[r2SCAN+D3(BJ)] In2PSb (Cm): unit cell volume = 475.1 Å³, number of formula units Z = 4
[HSE06] NiBiIn4 (P4/mmm): cell volume V (6 atoms) = 152.4 Å³, volume per atom = 25.40 Å³